Simulation summary

InGa₃BSb₅ (R3m) by rMS-RPBEl → unit cell volume (hexagonal axes) 850.0 Å³, number of formula units Z 3
CsCl-type LiHg by r²SCAN → unit cell volume 36.42 Å³, number of atoms in the cell 2
potassium barium arsenide (KBaAs) (P6₃/mmc) by r²SCAN → unit cell volume 200.9 Å³, number of atoms in the cell 6
copper aluminum telluride (CuAlTe₂) (P4̄m2) by PET-OMAD-S (machine-learned potential) → unit cell volume 107.9 Å³, number of formula units Z 1
Al₃P₂As (P3m1) by LDA → unit cell volume 124.5 Å³, number of formula units Z 1
Hg₂SiGe₂ (Cm) by GGA-PBEsol → unit cell volume (Z = 4) 468.7 Å³
intermetallic Li₂TaIr₄Al (P4/mmm) by GGA-PBEsol → unit cell volume 106.7 Å³, number of formula units Z 1
hafnium nickel germanide (Hf₄Ni₇Ge₆) (Im3̄m) by GGA-PBE → unit cell volume (34 atoms) 495.5 Å³, volume per atom 14.57 Å³
molybdenum nitride (Mo₆N) (P3̄1m) by r²SCAN → unit cell volume 100.2 Å³, number of formula units Z 1, volume per atom 14.31 Å³
intermetallic CoRh₄CuGa₂ (P4/mmm) by r²SCAN → unit cell volume 105.0 Å³, number of atoms in the cell 8
ZnSnGePAs (P1) by r²SCAN → unit cell volume (Z = 1) 109.8 Å³
InAl₃As₂Sb₂ (R3m) by HSE → unit cell volume (hexagonal axes) 658.2 Å³, number of atoms in the cell 24
Na₂LiCa₆N₃Te₃ (C2/m) by GGA-PBEsol → unit cell volume 629.5 Å³, number of formula units Z 2, volume per atom 20.98 Å³
Tb₉Er₉CrFe₂Te₆ (P6̄2m) by r²SCAN → unit cell volume (27 atoms) 721.7 Å³
LaTaP2Cl2 (R-3m) by GGA-PBE → unit cell volume (hexagonal axes, Z = 3) 418.5 Å³
Zr₄C₂SO (R3̄m) by r²SCAN → unit cell volume (hexagonal axes) 338.6 Å³, number of atoms in the cell 24
hafnium titanium silicide (HfTiSi₄) (Amm2) by PET-OMat-S (machine-learned potential) → unit cell volume 184.8 Å³, number of formula units Z 2
VTa2NbC4 (P4/mmm) by mBEEF → unit cell volume 84.22 Å³, number of atoms in the cell 8
Pb3Cl4Br2 (P-3m1) by GGA-PBEsol → unit cell volume 262.1 Å³, number of atoms in the cell 9
Bi2VAsO8 (I-4) by GGA-PBEsol → unit cell volume (24 atoms) 302.8 Å³
InAlGa2As2Bi2 (Pm) by GGA-PBEsol → unit cell volume (8 atoms) 226.9 Å³
EuPd2P2 (I4/mmm) by r²SCAN → unit cell volume (10 atoms) 171.1 Å³
In3PAs2 (C2221) by LDA → unit cell volume 646.5 Å³, number of formula units Z 4
lanthanum tantalum vanadium oxide (La₈TaV₇O₃₂) (P1) by HSE → unit cell volume 673.4 Å³, number of formula units Z 1
gadolinium gallium antimonide (GdGa₂Sb) (P4/mmm) by r²SCAN → unit cell volume 88.60 Å³, number of atoms in the cell 4
barium strontium silicide (BaSrSi) (F4̄3m) by r²SCAN → unit cell volume (Z = 4) 481.7 Å³, volume per atom 40.14 Å³
scandium titanium tantalum oxide (ScTiTa₂O₈) (P2) by SevenNet-l3i5 (machine-learned potential) → unit cell volume 140.8 Å³, number of atoms in the cell 12
Sb3AlP3As (Amm2) by PET-MAD-S 1.6 (machine-learned potential) (remark: doubtful: it relaxed to a cell whose proportions differ from the given one's by over 8%) → unit cell volume 357.2 Å³, number of atoms in the cell 16, volume per atom 22.33 Å³
C₂H₂Cl₄ (P2₁/c) by SevenNet-l3i5+D3(BJ) (machine-learned potential) → unit cell volume (Z = 8) 1139 Å³
Nb3Ag (Cmmm) by SevenNet-0 (machine-learned potential) → unit cell volume (8 atoms) 146.1 Å³
Gd₃As₂Te (P3̄m1) by r²SCAN → unit cell volume (Z = 1) 161.9 Å³
copper oxide (Cu₄O₃) (I4₁/amd) by optB86b-vdW → unit cell volume 337.7 Å³, number of formula units Z 4, volume per atom 12.06 Å³